When PdSc6Se3S2 (No. 12) is calculated with r2SCAN, the permittivity at 633 nm (ε1) is -3.9 and the permittivity at 633 nm (ε2) is 7.5.